First-principles data

AuGa2LaPt (space group #129)
functional: PBEsol+SOC
plasma energy (a): 4.8 eV
plasma energy (c): 2.2 eV